Sc2ZrRu3 (P4/mmm) / r²SCAN / DOS at EF: 0.48 per eV per atom
Ag₂AlInSr (Imm2, orthorhombic) / r²SCAN / DOS at EF: 0.38 per eV per atom
Cu₂RuSc (P4/mmm, tetragonal) / r²SCAN / DOS at EF: 0.51 per eV per atom
Cu₄Pt₇ (P1, triclinic) / r²SCAN / DOS at EF: 1.00 per eV per atom
Ba₃Cu₄Si₄ (C2/m, monoclinic) / r²SCAN / DOS at EF: 0.56 per eV per atom
CaLaMg17 (R3m) / r²SCAN / DOS at EF: 0.42 per eV per atom
CoCrRbTe₃ (P2₁/m, monoclinic) / r²SCAN+rVV10 / DOS at EF: 0.27 per eV per atom
O₄Pt₃ (Pm3̄n, cubic) / r²SCAN / DOS at EF: 0.61 per eV per atom
Br₃HgV (P1̄, triclinic) / r²SCAN+U+rVV10 / DOS at EF: 0.25 per eV per atom
ScZrZn (Cmcm) / r²SCAN / DOS at EF: 0.70 per eV per atom
ordered Hf₁.₅Zr₀.₅Si (Fmm2, orthorhombic) / r²SCAN / DOS at EF: 0.40 per eV per atom
V3MoAl (P-1) / r²SCAN / DOS at EF: 0.78 per eV per atom
Ba₂Pt₃Sr₂ (C2/m, monoclinic) / r²SCAN / DOS at EF: 0.38 per eV per atom
Ba₃CrS₅ (P6₃/mcm, hexagonal) / r²SCAN+rVV10 / DOS at EF: 0.065 per eV per atom
Cr₂Se₃ (P1̄, triclinic) / r²SCAN / DOS at EF: 0.049 per eV per atom
Ni5GaSe8 (F-43m) / r²SCAN / DOS at EF: 0.35 per eV per atom
Pd4Te (P-421c) / r²SCAN / DOS at EF: 0.40 per eV per atom
Am₆MoO₁₂ (R3̄, rhombohedral) / r²SCAN / DOS at EF: 0.078 per eV per atom
GePtU (Imm2, orthorhombic) / r²SCAN / DOS at EF: 0.47 per eV per atom
RuYZr₂ (Immm, orthorhombic) / r²SCAN / DOS at EF: 0.64 per eV per atom
FePd6In (P4/mmm) / r²SCAN / DOS at EF: 0.58 per eV per atom
As₄Cs₂GeZn₃ (C222, orthorhombic) / r²SCAN+rVV10 / DOS at EF: 0.080 per eV per atom
Ga₂Pd₂Pt₃ (C2/m, monoclinic) / r²SCAN / DOS at EF: 0.45 per eV per atom
Pt2AsO6 (P42/mnm) / r²SCAN / DOS at EF: 0.16 per eV per atom
Ca₂In₂Mg₃ (C2/m, monoclinic) / r²SCAN / DOS at EF: 0.39 per eV per atom
NiScSn (Pnma, orthorhombic) / r²SCAN / DOS at EF: 0.45 per eV per atom
Al₅GaIr₆ (Cmmm, orthorhombic) / r²SCAN / DOS at EF: 0.20 per eV per atom
Sc4Ni2Ir (R-3m) / r²SCAN / DOS at EF: 0.42 per eV per atom
CoFe₂Sn (F4̄3m, cubic) / r²SCAN / DOS at EF: 0.91 per eV per atom
C₃Mo₂P₃Zr₄ (C2/c, monoclinic) / r²SCAN / DOS at EF: 0.29 per eV per atom
AgFe₄Zr (F4̄3m, cubic) / r²SCAN / DOS at EF: 0.30 per eV per atom
LaCu2Al (P63/mmc) / r²SCAN / DOS at EF: 0.70 per eV per atom